compound, space group, method, atomic volume [A^3/atom]
C2 Cs1 In1 O6, #148, r²SCAN, 15.2